DFT results

[r2SCAN+rVV10 with HSE06 band edges] RbF(100) on PdS₂(001): valence offset (film less substrate) = -2.25 eV, conduction offset (film less substrate) = 4.58 eV
[r2SCAN+rVV10 with HSE06 band edges] R-3c Ga2O3(10-11) on C2/c CaGa4O7(20-1): valence offset (film less substrate) = -0.91 eV, conduction offset (film less substrate) = -0.76 eV
[r2SCAN+rVV10 with HSE06 band edges] CeO₂(111) on Sr₂NI(0001): valence offset (film less substrate) = -0.61 eV, conduction offset (film less substrate) = 0.06 eV
[r2SCAN+rVV10 with HSE06 band edges] I4/mmm Na2HgO2(110) on Fm-3m PbF2(110): valence offset (film less substrate) = 0.966 eV, conduction offset (film less substrate) = -1.67 eV
[HSE06] AlAs(110) on MgGeAs₂(110) (remark: not checked against measurements): valence offset (film less substrate) = -0.23 eV, conduction offset (film less substrate) = 0.22 eV
[r2SCAN+rVV10 with HSE06 band edges] KCl(100) on CaCd₂As₂(0001): valence offset (film less substrate) = -3.87 eV, conduction offset (film less substrate) = 1.82 eV
[r2SCAN+rVV10 with HSE06 band edges] SrV₂O₆(100) on HfS₂(0001): valence offset (film less substrate) = -3.38 eV, conduction offset (film less substrate) = -1.02 eV
[r2SCAN+rVV10 with HSE06 band edges] R-3m CdCl2(0001) on R-3 MgPSe3(0001): valence offset (film less substrate) = -2.23 eV, conduction offset (film less substrate) = -0.374 eV
[r2SCAN+rVV10 with HSE06 band edges] Ba₃Nb₂O₈(01-12) on Ba₂MgWO₆(110): valence offset (film less substrate) = -0.45 eV, conduction offset (film less substrate) = 1.45 eV
[r2SCAN+rVV10 with HSE06 band edges] P-6m2 InSe(0001) on P21/m Zn3Mo2O9(001): valence offset (film less substrate) = 1.33 eV, conduction offset (film less substrate) = -1.97 eV
[HSE06] cubic CuI(110) on cubic CdSe(110), coincidence cell 2 (remark: this method missed its lab check): valence offset (film less substrate) = 0.81 eV, conduction offset (film less substrate) = 1.97 eV
[r2SCAN+rVV10 with HSE06 band edges] CdBr₂(0001) on hexagonal BN(0001): valence offset (film less substrate) = -1.05 eV, conduction offset (film less substrate) = -2.68 eV
[r2SCAN+rVV10 with HSE06 band edges] P63mc AlN(11-20) on Fd-3m Ca2Ta2O7(100): valence offset (film less substrate) = -0.59 eV, conduction offset (film less substrate) = 1.34 eV
[r2SCAN+rVV10 with HSE06 band edges] NaN₃(11-20) on ZrOS(110): valence offset (film less substrate) = -0.0567 eV, conduction offset (film less substrate) = 1.70 eV
[r2SCAN+rVV10 with HSE06 band edges] cubic ZnS(110) on NaBr(100): valence offset (film less substrate) = 0.556 eV, conduction offset (film less substrate) = -1.38 eV
[r2SCAN+rVV10] CuInSe₂(110) on ZnSnAs₂(110) (remark: not checked against measurements): valence offset (film less substrate) = 0.01 eV, conduction offset (film less substrate) = -0.26 eV
[r2SCAN+rVV10 with HSE06 band edges] Ba₂HfS₄(001) on SrSe(100): valence offset (film less substrate) = -0.369 eV, conduction offset (film less substrate) = -1.69 eV
[r2SCAN+rVV10 with HSE06 band edges] I4/mmm Ba2ZrS4(001) on Fm-3m HoN(100) (remark: 4f levels left out): valence offset (film less substrate) = -1.15 eV, conduction offset (film less substrate) = -0.614 eV
[r2SCAN+rVV10 with HSE06 band edges] AlP(100) on SrTe(100): valence offset (film less substrate) = -0.02 eV, conduction offset (film less substrate) = 0.04 eV
[r2SCAN+rVV10 with HSE06 band edges] R-3m RbPrSe2(0001) on P-3m1 CaI2(0001) (remark: 4f levels left out): valence offset (film less substrate) = 3.77 eV, conduction offset (film less substrate) = 2.01 eV
[r2SCAN+rVV10] F-43m GaAs(100) on F-43m GaP(100), fit 2: valence offset (film less substrate) = 0.46 eV
[r2SCAN+rVV10 with HSE06 band edges] BeSe(110) on Mg₂Si(110): valence offset (film less substrate) = -1.44 eV, conduction offset (film less substrate) = 1.36 eV
[r2SCAN+rVV10 with HSE06 band edges] I-42d CdGeAs2(110) on Pm-3m BaSnO3(110): valence offset (film less substrate) = 2.96 eV, conduction offset (film less substrate) = 0.825 eV
[r2SCAN+rVV10 with HSE06 band edges] Fd-3m La2Zr2O7(110) on Fm-3m SrO(100): valence offset (film less substrate) = -0.78 eV, conduction offset (film less substrate) = 0.00 eV